Simulation summary

At the r²SCAN level, La4S2TeSeH4 in C2/m, No. 12 shows a volume of the unit cell of 474.4 Å³ and a number of atoms in the cell of 24.
According to r2SCAN+rVV10, the rhodium sulfide RhS4 in P2_1/c, No. 14 has a volume of the conventional unit cell of 191.5 Å³, a number of atoms in the cell of 10 and a volume per atom of 19.15 Å³.
According to PET-OMat-S (machine-learned potential), the indium gallium aluminum nitride InGaAl2N4 in P-42m, No. 111 has a unit cell volume of 97.14 Å³ and a number of formula units Z of 1.
At the r²SCAN level, the magnesium indium telluride Mg5InTe6 in R-3m, No. 166 shows a conventional cell volume (hexagonal axes, Z = 3) of 973.8 Å³ and a volume per atom of 27.05 Å³.